{"formula": "TaNbMo2", "sg": "Fm-3m, cubic", "xc": "DFT (r2SCAN)", "average volume per atom [Å³ per atom]": 16.6}
{"formula": "BaMg2LaFe", "sg": "P4/mmm, tetragonal", "xc": "DFT (PBEsol)", "bulk elastic modulus [GPa]": 38}